monoclinic CaCdV$_{2}$O$_{7}$ [C2] was studied in r2SCAN+D3(BJ), where its mean electronic relative permittivity equals 3.883 and its long-wavelength refractive index (mean over directions) equals 1.970.